Calculated properties

Within r²SCAN+rVV10, C₁₁H₁₆O₃ in C222₁ is found to have a B/G ratio of 1.68, a longitudinal sound velocity vL of 4.19 km s⁻¹, a sound velocity vT (shear mode) of 2.41 km s⁻¹, a vm of 2.68 km s⁻¹, a Debye temperature θD of 406 K and a theoretical minimum κL of 1.3 W/m-K.
Within r2SCAN, K3Ba2RuO6 in C2/m is found to have a hole mass along the a-axis of 2.6 m₀ and a hole effective mass along [010] of 38 m₀.
intermetallic Pu₂RuPb in P4/mmm was studied in r2SCAN, where its density of states at the Fermi level equals 0.98 per eV per atom.
Within r2SCAN, In2HfO5 in P-1 is found to have a theoretical density of 8.18 g cm⁻³, an energy relative to the most stable decomposition products of 72 meV/atom and a cohesive energy of 5.68 eV per atom.
Within HSE06, the strontium yttrium manganese oxide SrYMn₂O₆ in Pmn2₁ is found to have a calculated Eg of 0.00 eV.
Within r²SCAN+rVV10, C6H16MgO8 in P21/c is found to have an E above hull of 50 meV/atom, a cohesive energy of 4.39 eV per atom and a theoretical density of 1.54 g cm⁻³.
Within r²SCAN+U, the vanadium tungsten oxide VWO₄ in P1̄ is found to have a F_vib including zero-point energy at 50 K of 71 meV/atom, a F_vib including zero-point energy at 100 K of 70 meV/atom, a F_vib including zero-point energy at 200 K of 63 meV/atom, a F_vib including zero-point energy at 298 K of 49 meV/atom, a F_vib including zero-point energy at 600 K of -28 meV/atom and a F_vib including zero-point energy at 1000 K of -187 meV/atom.
Within r²SCAN+U shifted to the HSE06 gap, GdMo5O8 in P21/c is found to have a static refractive index n(0) of 2.79, an electronic part of the relative permittivity (εel) of 7.78, a real part of the complex refractive index at 589 nm of 3.16, a birefringence Δn at long wavelengths of 0.065, a birefringence at a wavelength of 589 nm of 0.252 and a lowest photon energy with direct absorption coefficient α_dir ≥ 1 μm⁻¹ of 1.52 eV.
a vertical AlOCl/HfSSe heterostructure of monolayers was studied in r²SCAN+rVV10, where its areal binding energy equals 11.5 meV/Å², its interlayer separation equals 3.44 Å and its interface dipole equals -0.0916 eV.
Within r2SCAN, intermetallic TiCoPtZn in F4̄3m is found to have a ⟨μ_spin(Co)⟩ including induced moments of 1.2 μB.
A Cl interstitial defect in As₂Te₂S in R3̄m was studied in the study of a defect in DD-RSH-CAM (with r²SCAN+rVV10's lattice and size correction), where its DD-RSH-CAM donor ionization energy equals 0.20 eV, its DD-RSH-CAM acceptor ionisation energy of the defect, measured from the valence band edge equals 0.65 eV and its depth of the deepest CTL from the closest band edge (DD-RSH-CAM functional) equals 0.20 eV.
the titanium gallium nitride Ti₃Ga₂N in P4₁32 was studied in r2SCAN, where its elastic tensor component C11 equals 318 GPa, its elastic tensor component C12 equals 95.9 GPa and its elastic tensor component C44 equals 107 GPa.
Within r2SCAN, Th₂SbON in I4̄m2 is found to have an ab-plane effective electron mass of 0.53 m₀ and an effective electron mass in the c direction of 1.4 m₀.
Ta₂B (ditantalum boride) in R3m was studied in PBEsol, where its lowest optical phonon frequency at Γ (imaginary shown as negative) equals -45.13 cm⁻¹.
Within r2SCAN, intermetallic ScMgAl in P6₃/mmc is found to have an average volume of scandium atoms by Bader partitioning of 13.7 Å3, an average volume of magnesium atoms by Bader partitioning of 7.2 Å3 and an average volume of aluminum atoms by Bader partitioning of 39.2 Å3.
Within r2SCAN, V₄Ga₂CN in P3̄m1 is found to have a nitrogen electric field gradient (Vzz) of -0.02 ×10²¹ V/m².